Calculated properties

Within r2SCAN, VBi2AgO6 (No. 8) is found to have a volume of 15.1 Å³/atom.
Within r2SCAN, lambda-EuBO3 is found to have a largest atomic moment of 6.01 μB, a magnetisation of 1.24 T and a lead of parallel spins over the best other order of 3 meV per magnetic atom.
Within r2SCAN, Mn2B (No. 180) is found to have a density of 7.29 g/cm³, an energy above competing phases of 37 meV/atom, a cohesive energy of 4.49 eV/atom and a states at Fermi level of 0.23 per eV per atom. As measured, Mn2B (phase not stated) has a density of 7.19 g/cm³ (X-ray density).
CsCl-type TlCa was studied in LDA, where its elastic constant C44 equals 36.76 GPa, its Poisson's ratio (Hill average) equals 0.266, its longitudinal speed of sound in a polycrystal equals 3.137 km/s, its transverse speed of sound in a polycrystal equals 1.771 km/s and its elastic Debye temperature equals 196.7 K.